{"compound": "ordered In0.25Al0.75P", "space_group": "P-43m", "method": "DFT-PBE", "cell volume per atom [Å³/atom]": 22.1}
{"compound": "Mo2CoP3", "space_group": "P63/mmc", "method": "DFT (r2SCAN)", "magnetization M [μ_B/atom]": 0.00}
{"compound": "intermetallic Ta3Co8Be3", "space_group": "Fm-3m", "method": "DFT (r2SCAN)", "remark": "the magnetic order is undecided", "maximum local magnetic moment [μ_B]": 1.22, "magnetisation μ0M [T]": 0.00, "absolute value of the spin polarization at EF [%]": 0.0, "energy gain of the FM state over the most stable alternative spin configuration [meV per magnetic atom]": -4}
{"compound": "Sb2SeTe2", "system": "sheet, two layers, turned 180°, Te over Se", "method": "LDA (VWN)", "computed direct gap Eg,dir [eV]": 0.397}
{"compound": "Be2Cl3H2P", "space_group": "C2", "method": "DFT (r2SCAN)", "volumetric mass density [g cm⁻³]": 1.82}
{"compound": "Sc2Fe3Ge", "space_group": "P63/mmc", "method": "DFT (r2SCAN)", "volumetric mass density [g cm⁻³]": 6.11, "ΔE vs. competing phases [meV per atom]": 44, "E_coh per atom [eV/atom]": 4.71, "density of states at the Fermi energy [per eV per atom]": 0.18}
{"compound": "intermetallic YNi2", "space_group": "Fd-3m", "method": "DFT (LDA)", "density of electronic states g(E) within roughly 0.2 eV on either side of the Fermi level [states/eV per atom]": 0.480, "G_VRH [GPa]": 57.26, "Young's modulus (Voigt–Reuss–Hill average) [GPa]": 152.1, "C11 [GPa]": 206.0, "C12 [GPa]": 117.9, "C44 [GPa]": 68.27}
{"compound": "intermetallic ScBe2", "space_group": "Fd-3m", "method": "DFT (r2SCAN)", "magnetization M [μ_B/atom]": 0.00}